DFT results

PBEsol+DMFT run on Nb2Zr2Se7Te (Pm) finished: γ_el = 15.47 mJ/(mol K²)
r²SCAN run on La2NHTe (I-4m2, tetragonal) finished: C_v(50 K) = 38.0 J/(mol K), C_v(100 K) = 64.5 J/(mol K), C_v(200 K) = 86.0 J/(mol K), C_v(298 K) = 97.5 J/(mol K), C_v(600 K) = 114.0 J/(mol K), C_v(1000 K) = 120.5 J/(mol K)
PBEsol+DMFT run on Ni2CuIn (I4/mmm, tetragonal) finished: γ_el = 4.236 mJ/(mol K²)
r²SCAN run on YRu4Sn6 (I-42m) finished: energy above the convex hull = 0.0 meV atom⁻¹, cohesion energy = 4.77 eV atom⁻¹, DOS(E_F) = 0.63 per eV per atom, unenhanced Sommerfeld coefficient γ = 16.3 mJ/(mol K²), calculated density = 8.66 g/cm³, ΔE_f with SOC = -0.327 eV atom⁻¹
r²SCAN run on ordered ZnSe0.5S0.5 (P3m1, trigonal) finished: V(300 K) = 21.33 Å³ per atom, density at room temperature = 4.71 g/cm³, static bulk modulus = 71 GPa, bulk modulus B at 0 K = 70 GPa, bulk modulus B at room temperature = 69 GPa, isobaric heat capacity at room temperature = 46.6 J/(mol K)
r²SCAN run on AgReO4 (I41/a) finished: C_v(50 K) = 41.4 J/(mol K), C_v(100 K) = 69.6 J/(mol K), C_v(200 K) = 99.0 J/(mol K), C_v(298 K) = 114.6 J/(mol K), C_v(600 K) = 136.2 J/(mol K), C_v(1000 K) = 144.6 J/(mol K)
PET-OMAD-S (machine-learned potential) run on CaSnSe2 (R-3m, rhombohedral) finished: minimum optical phonon frequency ω_min at the Γ point (imaginary modes negative) = 66.90 cm^-1, mean coefficient of linear thermal expansion at room temperature = 17.72 10⁻⁶/K, CTE perpendicular to c at room temperature = 18.10 10⁻⁶/K, c-axis coefficient of thermal expansion (CTE) at room temperature = 16.95 10⁻⁶/K, thermodynamic Grüneisen parameter γ_th at room temperature = 1.776, isobaric heat capacity at room temperature = 99.64 J/(mol K)
r²SCAN run on Cd2GeAs4 (Pnma, orthorhombic) finished: phonon entropy S_ph(50 K) = 42.7 J/(mol K), phonon entropy S_ph(100 K) = 107.1 J/(mol K), phonon entropy S_ph(200 K) = 203.7 J/(mol K), phonon entropy S_ph(298 K) = 268.1 J/(mol K), phonon entropy S_ph(600 K) = 387.1 J/(mol K), phonon entropy S_ph(1000 K) = 475.3 J/(mol K)
r²SCAN run on MgZrPtGa (F-43m) finished: energy above the convex hull = 117 meV atom⁻¹, cohesion energy = 4.73 eV atom⁻¹, DOS(E_F) = 0.37 per eV per atom, unenhanced Sommerfeld coefficient γ = 3.48 mJ/(mol K²), calculated density = 8.98 g/cm³, ΔE_f with SOC = -0.739 eV atom⁻¹
r²SCAN run on Ti4Rh3Cu4 (Immm, orthorhombic) finished: energy above the convex hull = 25 meV atom⁻¹, cohesion energy = 5.06 eV atom⁻¹, DOS(E_F) = 0.59 per eV per atom, unenhanced Sommerfeld coefficient γ = 15.2 mJ/(mol K²), calculated density = 8.27 g/cm³
PBEsol+DMFT run on Zr4PdLi (P4/mmm, tetragonal) finished: γ_el = 7.248 mJ/(mol K²)
r²SCAN run on CaMg2As2 (P-3m1, trigonal) finished: phonon entropy S_ph(50 K) = 11.0 J/(mol K), phonon entropy S_ph(100 K) = 44.5 J/(mol K), phonon entropy S_ph(200 K) = 107.0 J/(mol K), phonon entropy S_ph(298 K) = 151.5 J/(mol K), phonon entropy S_ph(600 K) = 235.0 J/(mol K), phonon entropy S_ph(1000 K) = 298.0 J/(mol K)
r²SCAN run on YBCO6.5 (Ba4Y2Cu6O13) (Pmmm, orthorhombic) finished: phonon entropy S_ph(50 K) = 52 J/(mol K), phonon entropy S_ph(100 K) = 185 J/(mol K), phonon entropy S_ph(200 K) = 440 J/(mol K), phonon entropy S_ph(298 K) = 638 J/(mol K), phonon entropy S_ph(600 K) = 1035 J/(mol K), phonon entropy S_ph(1000 K) = 1345 J/(mol K)
PBEsol+DMFT run on VZrPtS6 (P3m1, trigonal), on the lattice of HfZrPtS6 finished: γ_el = 63.702 mJ/(mol K²)
r²SCAN run on Y2MgAg (P4/mmm) finished: energy above the convex hull = 35 meV atom⁻¹, cohesion energy = 3.39 eV atom⁻¹, DOS(E_F) = 0.56 per eV per atom, unenhanced Sommerfeld coefficient γ = 5.24 mJ/(mol K²), calculated density = 5.06 g/cm³
PET-OMAD-S (machine-learned potential) run on delafossite AgInO2 (R-3m) finished: mean coefficient of linear thermal expansion at room temperature = 6.712 10⁻⁶/K, thermodynamic Grüneisen parameter γ_th at room temperature = 0.992, isobaric heat capacity at room temperature = 83.20 J/(mol K), S at 298.15 K = 109.64 J/(mol K)
r²SCAN run on Tl6RuO6 (R-3, rhombohedral) finished: energy above the convex hull = 0.0 meV atom⁻¹, cohesion energy = 3.59 eV atom⁻¹, DOS(E_F) = 0.18 per eV per atom, unenhanced Sommerfeld coefficient γ = 5.5 mJ/(mol K²), calculated density = 10 g/cm³, ΔE_f with SOC = -0.778 eV atom⁻¹
r²SCAN run on Sr3Pd2Cu2Ge4 (Immm, orthorhombic) finished: energy above the convex hull = 32 meV atom⁻¹, cohesion energy = 3.95 eV atom⁻¹, DOS(E_F) = 0.49 per eV per atom, unenhanced Sommerfeld coefficient γ = 12.8 mJ/(mol K²), calculated density = 6.25 g/cm³
r²SCAN run on LiY3S4 (Pm-3m, cubic) finished: energy above the convex hull = 0.0 meV atom⁻¹, cohesion energy = 5.45 eV atom⁻¹, DOS(E_F) = 0.21 per eV per atom, unenhanced Sommerfeld coefficient γ = 3.92 mJ/(mol K²), calculated density = 4.04 g/cm³
r2SCAN+rVV10 run on C14H26CoO6 (P-1, triclinic) finished: C_v(50 K) = 89 J/(mol K), C_v(100 K) = 202 J/(mol K), C_v(200 K) = 334 J/(mol K), C_v(298 K) = 432 J/(mol K), C_v(600 K) = 691 J/(mol K), C_v(1000 K) = 879 J/(mol K)
r²SCAN run on CuPt2S4 (P2/m, monoclinic) finished: phonon entropy S_ph(50 K) = 17.5 J/(mol K), phonon entropy S_ph(100 K) = 56.7 J/(mol K), phonon entropy S_ph(200 K) = 132.3 J/(mol K), phonon entropy S_ph(298 K) = 191.1 J/(mol K), phonon entropy S_ph(600 K) = 305.2 J/(mol K), phonon entropy S_ph(1000 K) = 392.7 J/(mol K)
r²SCAN run on calcium metaniobate (CaNb2O6) (C2/m, monoclinic) finished: C_v(50 K) = 23.4 J/(mol K), C_v(100 K) = 72.0 J/(mol K), C_v(200 K) = 135.9 J/(mol K), C_v(298 K) = 169.2 J/(mol K), C_v(600 K) = 206.1 J/(mol K), C_v(1000 K) = 217.8 J/(mol K); vs experiment: CaNb2O6 (Pbcn): heat capacity = 171.8 J/(mol K) (298.15 K)
r²SCAN run on CaRuSn4 (I4/mcm, tetragonal) finished: energy above the convex hull = 57 meV atom⁻¹, cohesion energy = 3.87 eV atom⁻¹, DOS(E_F) = 0.30 per eV per atom, unenhanced Sommerfeld coefficient γ = 4.32 mJ/(mol K²), calculated density = 6.97 g/cm³, ΔE_f with SOC = -0.300 eV atom⁻¹
r²SCAN run on Cr3RhB3 (Cmcm, orthorhombic) finished: energy above the convex hull = 110 meV atom⁻¹, cohesion energy = 5.20 eV atom⁻¹, DOS(E_F) = 0.32 per eV per atom, unenhanced Sommerfeld coefficient γ = 5.18 mJ/(mol K²), calculated density = 7.08 g/cm³